Simulation summary

Calculations on Sr₅Bi₃ [P6₃/mcm, hexagonal] with r²SCAN+rVV10 yield a theoretical density of 5.83 g/cm^3, a signed distance to the hull of all other phases (positive above) of -42 meV/atom, an E_coh of 3.26 eV per atom and a N(E_F) of 0.05 per eV per atom. Experimentally, it has a density of 5.77 g/cm³ (Mn5Si3 type, X-ray diffraction).
Calculations on MgBe₂S₃ [Cc, monoclinic] with r2SCAN yield a ΔE_hull of 66 meV/atom, an E_coh of 4.34 eV per atom and a theoretical density of 2.27 g/cm^3.